Calculated properties

Ag2CdSiSe2S2 in C2 | r²SCAN | E(VB) − E(VB−1): 0.40 eV
Ba₂ZnSbP in P2₁/m, monoclinic, for T = 300 K | r2SCAN+rVV10 | a-axis κph within one 100 nm crystallite: 0.78 W/mK | b-axis lattice thermal conductivity of a single 100 nm grain: 2.3 W/mK | lattice thermal conductivity along the c axis within a single 100 nm grain: 0.94 W/mK
BaSm₂PtO₅ in P4/mbm, tetragonal, K substitutional on Ba | HSE (remark: further charges may be stable; 4f levels left out) | trap level Et − Ev (-/0): 0.40 eV | trap depth Ec − Et (-/0): 3.49 eV
Zn₃TeS₂ in Cc, monoclinic, hole-type charge carriers | HSE06 with spin–orbit coupling | Seebeck coefficient S at T = 600 K and doping concentration 1e+18 cm⁻³: 599 uV/K | Seebeck coefficient S at T = 600 K and doping concentration 1e+19 cm⁻³: 403 uV/K | Seebeck coefficient S at T = 600 K and doping concentration 1e+20 cm⁻³: 222 uV/K | Seebeck coefficient S at T = 600 K and doping concentration 1e+21 cm⁻³: 85 uV/K
La2CuAgPt4Zn4 in P2/m | HSE | calculated energy band gap: 0.00 eV
Sr3Zn4Ga2 in C2/m | r²SCAN | ΔEf: -0.31 eV atom⁻¹
GaN/AlGaN (37.5% Al) heterojunction, pseudomorphic on AlN(0001) | HSE06 with spin–orbit coupling (remark: this method failed a lab check: barrier for holes) | hole barrier from GaN into Al₀.₃₇₅Ga₀.₆₂₅N: 0.356 eV
NbW₂ in P3̄m1, trigonal | GGA-PBEsol | density of states within about 0.2 eV of the Fermi energy: 0.432 states/eV per atom
Cu₂CdGeSeS₃ in Cm, monoclinic, S vacancy, Wyckoff 2a (0.89, 0, 0.75), at the chemical potential limit that most favors the defect | r2SCAN with HSE06 band edges (remark: further charges may be stable) | formation energy at the VBM for charge state 0: 1.32 eV
Hf₃Al₅B in R32, rhombohedral | PET-OMat-S (machine-learned potential) | V/N: 16.5 Å³/atom
Sn₂(SO₄)₃ in R3̄, rhombohedral | r²SCAN | DOS effective mass md* of the conduction band: 4.3 m_e | effective density of states at the conduction band edge at 300 K: 2.2e+20 cm⁻³ | energy difference between the first and second conduction bands: 0.09 eV | hole effective mass mp*: 20 m_e | density of states effective mass of holes: 17 m_e | effective density of states in the valence band at 300 K: 1.7e+21 cm⁻³
BiScO4 in Cmmm, interstitial H | DD-RSH-CAM | trap level Et − Ev (0/+): 2.65 eV | trap depth Ec − Et (0/+): 0.01 eV